First-principles data

CaCu₂In₂ (C2/m, #12) by r2SCAN -> plasma frequency 5.56 eV, rms Fermi velocity 7.28 ×10⁵ m/s, resistivity times mean free path 12.5 ×10⁻¹⁶ Ω m², lowest plasma frequency 5.16 eV, highest plasma frequency 5.92 eV, resistivity times mean free path along best axis 11.2 ×10⁻¹⁶ Ω m²
BiCuZrS₄ (Imma, #74), holes by HSE06 with spin–orbit coupling -> Seebeck coefficient at 900 K (doping 1e+18 per cm³) 492 μV/K, Seebeck coefficient at 900 K (doping 1e+19 per cm³) 466 μV/K, Seebeck coefficient at 900 K (doping 1e+20 per cm³) 276 μV/K, Seebeck coefficient at 900 K (doping 1e+21 per cm³) 114 μV/K
NaCd2ScF8 (Cmmm) by r2SCAN -> calculated band gap 5.19 eV
Ba₂Cu₂O₅(110) surface (Pna2₁, #33), top layer O (out of BaO), then Cu, Ba, a half layer of O, Ba (out of BaO) and BaO by r2SCAN -> surface energy 0.58 J/m2
thorium nitride bromide (P4/nmm, #129), negative charge carriers (e⁻) by HSE06 with spin–orbit coupling -> Seebeck coefficient at 600 K (doping 1e+18 per cm³) -519 μV/K, Seebeck coefficient at 600 K (doping 1e+19 per cm³) -323 μV/K, Seebeck coefficient at 600 K (doping 1e+20 per cm³) -145 μV/K
Th₂S₅ (Pbcn, #60), Cl_S, site 4c at 0 0.75 0.25, in the growth that favours it most by r²SCAN with HSE06 band edges (remark: further charges may be stable) -> formation energy with Fermi level in mid gap 0.79 eV
Ba₂CaBi₂ (Cmc2₁, #36), Baᵢ by HSE06 (remark: further charges may be stable) -> transition level above valence band (+2/+1) 1.23 eV, transition level below conduction band (+2/+1) 0.13 eV
CoGaB (P2/c, #13) by r2SCAN (remark: the magnetic order is undecided) -> net moment 0.00 μB/atom
Ga₃As₂Sb(101̄0) surface (P31m, #157), 6.2 Å film by rSCAN (remark: doubtful: it includes the strain energy of another functional's geometry) -> surface energy 0.56 J/m2
Ta₂Co₃Ru (P6₃/mmc, #194) by r2SCAN -> mean Bader charge (Ta) 1.07 e, mean Bader charge (Co) -0.37 e, mean Bader charge (Ru) -1.03 e
Sc₂Pd₄Al₃ (Cmce, #64) by r2SCAN -> absorption of a small sphere in water (400 to 700 nm) 21 μm²/μm³, absorption of a small sphere in water (700 to 1350 nm) 5.4 μm²/μm³
PdGa2I8 (C2/m) by r²SCAN+rVV10 shifted to the HSE06 gap -> calculated onset above band gap 0.20 eV, onset of direct absorption at 10 per μm 2.28 eV, direct absorption at 589 nm 1.4 per μm, efficiency of an ideal solar cell 0.5 μm thick by direct absorption 18.3 %
Nb₃Ru₄In (R3̄m, #166), -0.75% biaxial strain in the (0001) plane by rMS-RPBEl -> density of states within about 0.2 eV of the Fermi level 1.017 states/eV per atom
MgCo₆P₄ (P6̄m2, #187) by r2SCAN -> net moment 0.18 μB/atom
Zn2SbNi3O8 (R-3m) by r2SCAN (remark: not the ground state) -> density of states within about 0.4 eV of the Fermi level 0.192 states/eV per atom, spin polarisation near the Fermi level 95.33 %, shear modulus (Hill average) 69.25 GPa, Young's modulus (Hill average) 183.9 GPa, elastic constant C11 269.9 GPa, elastic constant C12 138.5 GPa
Fe2NiPt (Pmmm) by r2SCAN -> mean Bader basin volume (Fe) 10.5 Å³, mean Bader basin volume (Ni) 11.8 Å³, mean Bader basin volume (Pt) 17.8 Å³